Calculated properties

## glassy Al25Hf12.5O62.5, tungsten-for-hafnium substitution (W_Hf), mean over sites
HSE06 hybrid DFT results
remark: this method missed its lab check; a learned potential made the glass
vertical level above valence band (charge 0 to +1): 2.25 eV
vertical level below conduction band (charge 0 to +1): 3.48 eV
vertical level above valence band (charge 0 to -1): 5.82 eV
vertical level below conduction band (charge 0 to -1): -0.04 eV
vertical level above valence band (charge -1 to 0): 3.30 eV
vertical level below conduction band (charge -1 to 0): 2.43 eV

## amorphous Y2O3, interstitial C, mean over sites
HSE06 hybrid DFT results
remark: this method missed its lab check; a learned potential made the glass
vertical level above valence band (charge -3 to -2): 2.24 eV
vertical level below conduction band (charge -3 to -2): 2.92 eV
vertical level above valence band (charge -3 to -4): 4.81 eV
vertical level below conduction band (charge -3 to -4): 0.34 eV
vertical level above valence band (charge -4 to -3): 2.89 eV
vertical level below conduction band (charge -4 to -3): 2.26 eV

## glassy Ta28.57O71.43, carbon interstitial (C_i), mean over sites
HSE06 hybrid DFT results
remark: this method missed its lab check; a learned potential made the glass; only 1 of 6 sites gave a value
vertical level above valence band (charge +1 to 0): 4.80 eV
vertical level below conduction band (charge +1 to 0): -0.01 eV

## glassy Hf16.67Si16.67O66.67, sulfur-for-hafnium substitution (S_Hf), mean over sites
HSE06 hybrid DFT results
remark: this method missed its lab check; a learned potential made the glass; only 1 of 6 sites gave a value
vertical level above valence band (charge 0 to +1): -0.18 eV
vertical level below conduction band (charge 0 to +1): 6.10 eV

## glassy Zr18.18Al18.18O63.64, electrons trapped by the film itself, mean over sites
HSE06 hybrid DFT results
remark: this method missed its lab check; a learned potential made the glass; only 1 of 6 sites gave a value
vertical level above valence band (charge -1 to -2): 5.54 eV
vertical level below conduction band (charge -1 to -2): -0.37 eV

## glassy Hf18.18Si18.18N18.18O45.45, molybdenum-for-hafnium substitution (Mo_Hf), mean over sites
HSE06 hybrid DFT results
remark: this method missed its lab check in oxides; a learned potential made the glass
vertical level above valence band (charge 0 to -1): 3.86 eV
vertical level below conduction band (charge 0 to -1): 0.54 eV
vertical level above valence band (charge -1 to 0): 1.67 eV
vertical level below conduction band (charge -1 to 0): 2.71 eV

## amorphous GeO2, C on Ge's site, mean over sites
HSE06 hybrid DFT results
remark: this method missed its lab check; a learned potential made the glass; only 3 of 6 sites gave a value
vertical level above valence band (charge -1 to 0): 2.10 eV
vertical level below conduction band (charge -1 to 0): 3.11 eV

## amorphous SnO2, Si on Sn's site, mean over sites
HSE06 hybrid DFT results
remark: this method missed its lab check; a learned potential made the glass; only 1 of 6 sites gave a value
vertical level above valence band (charge 0 to +1): -0.05 eV
vertical level below conduction band (charge 0 to +1): 2.42 eV